monoclinic RbAgHfTe3 (space group P2_1/m, No. 11); DFT (PBEsol); cell volume V (Z = 2) 374.5 Å³
hexagonal Co5Ni (space group P-62m, No. 189); DFT (r2SCAN); cell volume V 63.54 Å³; number of atoms in the cell 6